Computed values

r2SCAN+U gives BaCs2Fe12O20 (No. 202) a conventional cell volume of 2241 Å³ and a number of atoms in the cell of 140.
rev-vdW-DF2 gives PtRh (No. 123) a unit cell volume (Z = 1) of 29.42 Å³.
PBEsol predicts that Ni6AsP2 (P-6) has a unit cell volume of 100.9 Å³, a number of atoms in the cell of 9 and a volume per atom of 11.21 Å³.
r²SCAN predicts that BaCaBe4N4 (P4/nbm) has a volume of the conventional unit cell of 237.8 Å³ and a number of formula units Z of 2.
MACE-MPA-0 (machine-learned potential) gives AgBiLi2 (No. 63) a conventional cell volume of 347.3 Å³ and a number of atoms in the cell of 16.
OFR2 predicts that ordered Cs0.25K0.75VN2 (No. 115) has a cell volume V of 278.9 Å³, a number of atoms in the cell of 16 and a volume per atom of 17.43 Å³.
r2SCAN+rVV10 predicts that KP2ScSe7 (No. 5) has a unit cell volume of 627.2 Å³ and a number of formula units Z of 2.
PBE gives O6SnSr2Zr (No. 38) a unit cell volume of 284.8 Å³ and a number of atoms in the cell of 20.
r2SCAN+rVV10 predicts that Se3TaTl (No. 62) has a conventional cell volume of 513.8 Å³ and a number of atoms in the cell of 20.
PET-OMat-S (machine-learned potential) gives GeSiTa4 (No. 124) a volume of the conventional unit cell of 199.2 Å³, a number of formula units Z of 2 and a volume per atom of 16.60 Å³.
r2SCAN+rVV10 gives Na2SiTe4Tl2 (No. 72) a volume of the conventional unit cell of 1295 Å³ and a number of formula units Z of 4.
HSE06 gives Al3InNP3 (No. 156) a unit cell volume of 151.4 Å³, a number of atoms in the cell of 8 and a volume per atom of 18.93 Å³.
LDA predicts that AuC6F5 (Cmcm) has a volume of the conventional unit cell (48 atoms) of 591.3 Å³ and a volume per atom of 12.32 Å³.
MACE-MPA-0 (machine-learned potential) predicts that Sc3Pd2Cu (P-3m1) has a unit-cell volume of 215.3 Å³ and a number of atoms in the cell of 12.
PBE gives demicheleite-(Br) (bismuth sulfobromide) (remark: it relaxed far from the starting structure) a unit cell volume (12 atoms) of 384.7 Å³ and a volume per atom of 32.06 Å³.
MS-PBEl gives NiAs-type barium oxide a unit cell volume (4 atoms) of 83.58 Å³ and a volume per atom of 20.89 Å³.
r2SCAN+rVV10 gives MoS4Zr (No. 187) a unit cell volume (Z = 1) of 121.2 Å³ and a volume per atom of 20.21 Å³.
PBEsol gives AlS2Tl (No. 119) a conventional cell volume (8 atoms) of 178.8 Å³ and a volume per atom of 22.35 Å³.
r²SCAN predicts that Au6HfNb2 (No. 166) has a volume of the unit cell (hexagonal axes) of 474.4 Å³, a number of atoms in the cell of 27 and a volume per atom of 17.57 Å³.
PBEsol predicts that N6TiZr5 (No. 123) has a unit cell volume (12 atoms) of 137.3 Å³.
r²SCAN gives Au11InSr (No. 12) a volume of the unit cell of 512.5 Å³, a number of atoms in the cell of 26 and a volume per atom of 19.71 Å³.
PBEsol predicts that Ni4Si4TaZr2 (No. 44) has a unit cell volume of 299.1 Å³ and a number of atoms in the cell of 22.
PBEsol gives Ti4CrPd3 (P4/mmm) a cell volume V (8 atoms) of 117.5 Å³.
PBE predicts that HfN2Nb (No. 59) has a cell volume (8 atoms) of 89.90 Å³.